DFT results

Compound & Space group & Functional & Mean Bader basin volume V_Bader of C [Å3] & Mean Bader basin volume V_Bader of H [Å3] & Mean Bader basin volume V_Bader of N [Å3] \\
\hline
C16H12N2 & P2_1/c, no. 14 & r2SCAN+rVV10 & 10.2 & 6.7 & 22.1 \\